{"compound": "Zn4SeS3", "space_group": "I-42m", "method": "DFT (r2SCAN)", "unit cell volume [Å³]": 325.1, "number of formula units Z": 2}
{"compound": "SnC2N4", "space_group": "Pn-3m", "method": "B1WC", "volume of the conventional unit cell (14 atoms) [Å³]": 383.3}